DFT results

Crystal & Space group & Case & Method & Formation energy [eV] \\
\hline
Cs4KCuO2Se & #123 & neutral Cu antisite on the Se site, 36-atom supercell, referenced to the pure elements & SevenNet-l3i5 (machine-learned potential) & 3.9 \\